Computed values

compound	space group	case	theory	remark	result
3C-SiC	F-43m	Cu on Si's site	HSE06	-	ZPL energy for hole capture by the -1 charge state 1.42 eV; relaxation energy for hole capture in charge state -1 0.26 eV; mean energy of the phonons coupled to hole capture by a centre of charge -1 76 meV; lower limit of the Huang-Rhys parameter for hole capture at q = -1 3.4; classical energy barrier for hole capture by multiphonon emission at charge -1 1.29 eV; peak emission energy E_em for hole capture at charge -1 (if radiative) 1.16 eV
rock-salt BaTe	Fm-3m	interstitial Te	r2SCAN+rVV10 with HSE06 band edges	-	E_ZPL (electron capture, initial charge +1) 2.01 eV; lattice relaxation energy for electron capture by the +1 charge state 0.43 eV; PL band maximum ħω_max for radiative capture of a CBM electron in charge state +1 1.59 eV; 300 K emission peak width (FWHM) for capture of a CBM electron by the +1 charge state 0.35 eV
MoLa6O12	R-3	V_La defect	r2SCAN with HSE06 band edges	further charges may be stable	E_ZPL (electron capture, initial charge 0) 2.17 eV; lattice relaxation energy for electron capture by the 0 charge state 1.25 eV; avg. phonon energy (e⁻ capture at q = 0) 81 meV; lower-bound Huang-Rhys factor for capture of an electron by the defect with charge 0 15.4; classical energy barrier to non-radiative electron capture by the defect in charge state 0 0.17 eV; PL band maximum ħω_max for radiative capture of a CBM electron in charge state 0 0.92 eV
InBa2O3F	P4/nmm	V_F defect	r2SCAN with HSE06 band edges	further charges may be stable	ZPL energy for hole capture by the 0 charge state 2.66 eV; mean energy of the phonons coupled to hole capture by a centre of charge 0 39 meV; peak emission energy E_em for hole capture at charge 0 (if radiative) 1.73 eV
Bi5RbTe8	C2/m	V_Te defect, on the 4i (0.07, 0, 0.67) site	r2SCAN+rVV10 with HSE06 band edges	further charges may be stable	E_ZPL (electron capture, initial charge +1) 0.60 eV; lattice relaxation energy for electron capture by the +1 charge state 0.27 eV; avg. phonon energy (e⁻ capture at q = +1) 11 meV; lower-bound Huang-Rhys factor for capture of an electron by the defect with charge +1 26.0; classical energy barrier to non-radiative electron capture by the defect in charge state +1 0.10 eV; PL band maximum ħω_max for radiative capture of a CBM electron in charge state +1 0.32 eV
rhombohedral LaGaO3	R-3c	Ni on Ga's site	r2SCAN with HSE06 band edges	further charges may be stable	E_ZPL (electron capture, initial charge 0) 3.44 eV; lattice relaxation energy for electron capture by the 0 charge state 1.02 eV; avg. phonon energy (e⁻ capture at q = 0) 72 meV; lower-bound Huang-Rhys factor for capture of an electron by the defect with charge 0 14.1; PL band maximum ħω_max for radiative capture of a CBM electron in charge state 0 2.42 eV
Ba2Hf3O8	C2/m	N on O's site, site 4i at 0.09 0 0.4	r2SCAN with HSE06 band edges	-	E_ZPL (electron capture, initial charge 0) 3.66 eV; lattice relaxation energy for electron capture by the 0 charge state 1.26 eV; avg. phonon energy (e⁻ capture at q = 0) 49 meV; lower-bound Huang-Rhys factor for capture of an electron by the defect with charge 0 25.7; PL band maximum ħω_max for radiative capture of a CBM electron in charge state 0 2.40 eV
δ′-strontium metasilicate	-	V_Si defect, at (0.16, 0.09, 0.41) on a 4e lattice site	r2SCAN with HSE06 band edges	-	ZPL energy for hole capture by the -2 charge state 3.51 eV; relaxation energy for hole capture in charge state -2 1.58 eV; mean energy of the phonons coupled to hole capture by a centre of charge -2 55 meV; classical energy barrier for hole capture by multiphonon emission at charge -2 0.59 eV; peak emission energy E_em for hole capture at charge -2 (if radiative) 1.93 eV; emission FWHM at 300 K for hole capture in charge state -2 0.78 eV
molybdenite (moly disulfide)	P6_3/mmc	In_Mo defect	DD-RSH-CAM	further charges may be stable	E_ZPL (electron capture, initial charge 0) 1.03 eV; lattice relaxation energy for electron capture by the 0 charge state 0.04 eV; PL band maximum ħω_max for radiative capture of a CBM electron in charge state 0 0.98 eV; 300 K emission peak width (FWHM) for capture of a CBM electron by the 0 charge state 0.11 eV
ordered ZnGe0.5Si0.5P2	I-4	As_Si defect	r2SCAN with HSE06 band edges	-	ZPL energy for hole capture by the 0 charge state 1.38 eV; relaxation energy for hole capture in charge state 0 0.19 eV; mean energy of the phonons coupled to hole capture by a centre of charge 0 36 meV; lower limit of the Huang-Rhys parameter for hole capture at q = 0 5.2; classical energy barrier for hole capture by multiphonon emission at charge 0 1.91 eV; peak emission energy E_em for hole capture at charge 0 (if radiative) 1.20 eV
Ge8Se7S	P-1	As on Ge's site, site 2i at 0.35 0.46 0.12	r2SCAN+rVV10 with HSE06 band edges	-	E_ZPL (electron capture, initial charge 0) 0.71 eV; lattice relaxation energy for electron capture by the 0 charge state 0.50 eV; avg. phonon energy (e⁻ capture at q = 0) 6 meV; lower-bound Huang-Rhys factor for capture of an electron by the defect with charge 0 79.2; classical energy barrier to non-radiative electron capture by the defect in charge state 0 0.02 eV
CuY3O6	P-1	H_i defect	r2SCAN with HSE06 band edges	-	ZPL energy for hole capture by the 0 charge state 1.45 eV; relaxation energy for hole capture in charge state 0 0.75 eV; mean energy of the phonons coupled to hole capture by a centre of charge 0 54 meV; lower limit of the Huang-Rhys parameter for hole capture at q = 0 13.9; classical energy barrier for hole capture by multiphonon emission at charge 0 0.17 eV; peak emission energy E_em for hole capture at charge 0 (if radiative) 0.70 eV